Computed values

1. ordered Al₀.₂₅Ga₀.₇₅P (P4̄3m): PBEsol+D3(BJ) conventional cell volume 159.8 Å³, number of atoms in the cell 8
2. Ga₄P₃N (P4̄3m): GFN1-xTB (tight binding) conventional cell volume 160.8 Å³, number of formula units Z 1
3. Nb₂W₃ (Fmmm): AM05 conventional cell volume (Z = 4) 326.2 Å³
4. CaIrInSn (Amm2): r²SCAN conventional cell volume (16 atoms) 357.3 Å³
5. Sr₃Cu₂Zn₂As₄ (P3̄m1): SevenNet-l3i5 (machine-learned potential) conventional cell volume (11 atoms) 251.6 Å³
6. LiPtPb (F4̄3m): r²SCAN+rVV10 conventional cell volume 249.4 Å³, number of atoms in the cell 12
7. CaAs₂O₆ (P3̄1m): r²SCAN conventional cell volume (Z = 1) 103.4 Å³, volume per atom 11.49 Å³
8. KYS₂ (P6₃/mmc): CHGNet 0.3.0 (machine-learned potential) conventional cell volume 211.7 Å³, number of atoms in the cell 8
9. pyrite-type silicon diphosphide: AM05 conventional cell volume 183.2 Å³, number of formula units Z 4
10. Na₆HgTe₃ (P4/nmm): r²SCAN+rVV10 conventional cell volume 594.4 Å³, number of formula units Z 2
11. Hg2PbGeP4 (I-4): OFR2 conventional cell volume (16 atoms) 391.0 Å³
12. La₂LuScO₆ (P3m1): SevenNet-l3i5+D3(BJ) (machine-learned potential) conventional cell volume 141.0 Å³, number of formula units Z 1, volume per atom 14.10 Å³